Simulation summary

## KFeOF2 (space group P4/mmm)
GGA-PBE results
E_form: -2.1 eV per atom